DFT results

Formula	Space group	Method	Density of electronic states at ε_F [per eV per atom]
LaMnO3	C2/c, no. 15	r2SCAN+U	0.052
MgNiCu	Imma	r²SCAN	0.53
Tb11Ni4In9	Cmmm, no. 65	r²SCAN	0.50
BaLa4In5	P4/mmm, no. 123	r²SCAN	0.55